{"formula": "Ag3PS4", "sg": "P-43m", "xc": "HSE06 hybrid DFT", "unit cell volume (Z = 1) [Å³]": 177.5}
{"formula": "MoRh4Pt4", "sg": "I4/mmm", "xc": "SevenNet-0 (machine-learned potential)", "unit cell volume [Å³]": 271.0, "number of atoms in the cell": 18, "volume per atom [Å³]": 15.06}
{"formula": "Ta₂NbGe₂", "sg": "P4/mbm", "xc": "DFT (PBEsol)", "unit cell volume (Z = 2) [Å³]": 163.2, "volume per atom [Å³]": 16.32}
{"formula": "WMoSTe₃", "sg": "Pm", "xc": "HSE06+D3", "unit cell volume [Å³]": 140.9, "number of formula units Z": 1}
{"formula": "Na₂NiSn₃", "sg": "P6₃/mmc", "xc": "DFT (PBE)", "unit cell volume (24 atoms) [Å³]": 590.2}
{"formula": "Co₂RuAlC", "sg": "P4/mmm", "xc": "r2SCAN meta-GGA", "unit cell volume (Z = 1) [Å³]": 55.50}
{"formula": "Hg₂BiCl", "sg": "R3m", "xc": "PET-MAD-S 1.6 (machine-learned potential)", "unit cell volume (hexagonal axes, Z = 3) [Å³]": 418.3}
{"formula": "Li₇Pb₂", "sg": "P3̄m1", "xc": "r2SCAN meta-GGA", "unit cell volume [Å³]": 166.1, "number of formula units Z": 1}
{"formula": "BaCaCdAsBi", "sg": "Cmc21", "xc": "HSE06 hybrid DFT", "unit cell volume (Z = 4) [Å³]": 636.0}
{"formula": "Bi₃S₄Br", "sg": "C2/m", "xc": "r2SCAN+rVV10", "unit cell volume (16 atoms) [Å³]": 402.2}
{"formula": "SrBa₂F₆", "sg": "P3̄m1", "xc": "revPBE+D3(BJ)", "unit cell volume (Z = 1) [Å³]": 175.1}
{"formula": "TaSiAs", "sg": "P4/nmm", "xc": "DFT-LDA", "unit cell volume (Z = 2) [Å³]": 93.30, "volume per atom [Å³]": 15.55}
{"formula": "CaIr₂SiPb", "sg": "I4mm", "xc": "vdW-DF-cx", "unit cell volume (10 atoms) [Å³]": 196.3, "volume per atom [Å³]": 19.63}
{"formula": "TiRhPt", "sg": "Imm2", "xc": "HSE06 hybrid DFT", "unit cell volume (Z = 2) [Å³]": 89.05, "volume per atom [Å³]": 14.84}
{"formula": "CoPtPd2", "sg": "I-4m2", "xc": "PET-OMat-S (machine-learned potential)", "unit cell volume [Å³]": 115.5, "number of formula units Z": 2}
{"formula": "CaAg₃Ga₂", "sg": "Cmmm", "xc": "vdW-DF2", "unit cell volume [Å³]": 271.5, "number of formula units Z": 2}